At the SevenNet-0 (machine-learned potential) level, Cs2PdHgICl5 (space group I4mm, No. 107) shows a volume of the conventional unit cell of 699.2 Å³ and a number of formula units Z of 2. According to DFT (r2SCAN), NaBiTe2 (space group P4/mmm) has a volume of the conventional unit cell of 127.1 Å³ and a number of atoms in the cell of 4.